Computed values

Crystal & Symmetry & Theory & Result \\
\hline
Cs2Pd3Se4 & Fmmm & HSE & unit cell volume (36 atoms) 1090 Å³; volume per atom 30.27 Å³ \\
braunite Mn7SiO12 & - & r2SCAN+U & cell volume V 1682 Å³; number of atoms in the cell 160 \\
C12H8AgF6N6P & P-1 & r2SCAN+rVV10 & cell volume 364.8 Å³; number of atoms in the cell 34; volume per atom 10.73 Å³ \\
Sr16Ca7AlNbW7O48 & P1 & r2SCANh & unit cell volume 1082 Å³; number of atoms in the cell 80 \\